amorphous Hf53Ta26Si12Ti9 oxide by DFT (r2SCAN) (remark: a learned potential made the glass) -> static dielectric constant 16.402
B2O3-Al2O3-CaO glass (molar ratio 45:21.7:33.3) by DFT (r2SCAN) (remark: a learned potential made the glass) -> static dielectric constant 6.585
SiO2-MgO glass (molar ratio 66:34) by DFT (r2SCAN) (remark: a learned potential made the glass) -> static dielectric constant 5.618
Al2O3-HfO2-BaO-SiO2 glass (molar ratio 31.6:34.2:21.1:13.2) by DFT (r2SCAN) (remark: a learned potential made the glass) -> static dielectric constant 12.215
Si0.52Al0.48O1.56N0.14 glass by DFT (r2SCAN) (remark: a learned potential made the glass) -> static dielectric constant 6.353